r2SCAN predicts that K2TlNbO4 (Fmm2, no. 42) has a unit-cell volume of 688.3 Å³, a number of formula units Z of 4 and a volume per atom of 21.51 Å³.

PBE gives LiMg2IO6 (R3, no. 146) a volume of the unit cell (hexagonal axes) of 337.5 Å³, a number of formula units Z of 3 and a volume per atom of 11.25 Å³.

PBE+U predicts that Sr5Co2V3O14 (P-3m1, no. 164) has a volume of the conventional unit cell (Z = 1) of 332.2 Å³.

PET-OMat-S (machine-learned potential) predicts that La8Ge3Se5 (R-3m, no. 166) has a cell volume (hexagonal axes) of 1422 Å³, a number of atoms in the cell of 48 and a volume per atom of 29.62 Å³.